Simulation summary

Within DFT-r2SCAN, Mg2 N8 Si5 in Cc is found to have a unit cell volume of 673.2 Å³, a number of formula units Z of 4 and a volume per atom of 11.22 Å³.
Within DFT-PBEsol, Ba1 O6 Sr1 Zr2 in P4/mmm is found to have a unit cell volume of 143.7 Å³ and a number of formula units Z of 1.
Au1 Bi1 Te2 in R-3m was studied in r2SCAN+rVV10, where its unit-cell volume (hexagonal axes, Z = 3) equals 458.4 Å³ and its volume per atom equals 38.20 Å³.
HfTaSi2 in Cmmm was studied in DFT-PBE, where its volume of the conventional unit cell (8 atoms) equals 134.2 Å³.
C2 N3 Nb2 Ti3 in Imm2 was studied in PET-OMat-S (machine-learned potential), where its conventional cell volume equals 208.8 Å³, its number of atoms in the cell equals 20 and its volume per atom equals 10.44 Å³.
Al3 Ir1 in Pmm2 was studied in BLYP, where its unit cell volume equals 61.26 Å³, its number of atoms in the cell equals 4 and its volume per atom equals 15.32 Å³.
Li2TaNbO6 in R3 was studied in PET-OMat-S (machine-learned potential), where its unit-cell volume (hexagonal axes) equals 347.3 Å³ and its number of atoms in the cell equals 30.
In4 P4 S1 Zn1 in R3m was studied in r2SCAN+rVV10, where its volume of the unit cell (hexagonal axes, Z = 3) equals 732.8 Å³ and its volume per atom equals 24.43 Å³.
Within r2SCAN+U, Pt2CrTiO6 in Cmmm is found to have a cell volume V (Z = 4) of 452.8 Å³.
Bi1 Ca8 O2 Sb3 in Amm2 was studied in DFT (LDA), where its unit-cell volume (28 atoms) equals 679.2 Å³.
cubic perovskite potassium bismuthate was studied in DFT-PBE, where its cell volume V equals 78.36 Å³ and its number of atoms in the cell equals 5.
Within MS1, Ca2GeS3 in P-3m1 is found to have a unit cell volume (Z = 1) of 135.7 Å³.
As3 Na3 Pd1 Tc2 in P21/m was studied in DFT-r2SCAN, where its unit-cell volume equals 349.2 Å³ and its number of formula units Z equals 2.
Cl1 H2 Mg1 Rb1 in P4/mmm was studied in DFT-HSE06, where its unit cell volume (5 atoms) equals 93.68 Å³.
Cs1 Hg1 Se3 Y1 in Cmcm was studied in BLYP, where its volume of the conventional unit cell equals 851.8 Å³ and its number of formula units Z equals 4.
platinum dialuminide in I4/mmm was studied in DFT-PBEsol, where its cell volume equals 89.65 Å³ and its number of atoms in the cell equals 6.
Within HSEsol, Ba1 La1 S1 Te1 in C2/m is found to have a cell volume (16 atoms) of 508.4 Å³.
Within Stillinger-Weber (force field), CdHgTe2 in Cm is found to have a cell volume V of 812.2 Å³ and a number of formula units Z of 6.
Within DFT-r2SCAN, Sr2CaAl2As2P2 in C2/c is found to have a volume of the conventional unit cell of 893.9 Å³, a number of atoms in the cell of 36 and a volume per atom of 24.83 Å³.
Within r2SCAN+rVV10, W2Te2SeS in P-1 is found to have a unit-cell volume of 273.1 Å³ and a number of formula units Z of 2.
Within DFT-r2SCAN, Ag5 B10 Cu1 O18 in P21 is found to have a unit cell volume of 681.4 Å³, a number of atoms in the cell of 68 and a volume per atom of 10.02 Å³.
Within r2SCAN+D4, B2 C1 W3 in Cmcm is found to have a volume of the unit cell (24 atoms) of 250.8 Å³ and a volume per atom of 10.45 Å³.
MgMnHf2N4 in I-4m2 was studied in DFT-r2SCAN, where its unit cell volume (16 atoms) equals 179.0 Å³.
B1 In3 P4 in R3m was studied in GFN1-xTB (tight binding), where its cell volume (hexagonal axes) equals 555.0 Å³ and its number of atoms in the cell equals 24.